Computed values

We ran DFT-LDA on cubic Ca$_{3}$NGe (#221) and found that its density of electronic states g(E) within roughly 0.2 eV on either side of the Fermi level is 0.755 states/eV per atom.
We ran DFT (PBEsol) on the (10-10) surface of Hf3As2S3 (P-62m) (18.5 Å film) and found that its density of electronic states g(E) within roughly 0.2 eV on either side of the Fermi level is 0.147 states/eV per atom.